Calculated properties

* Ca1 Pd1 Te1 (space group P63mc): HSE06 calculated energy band gap 0.23 eV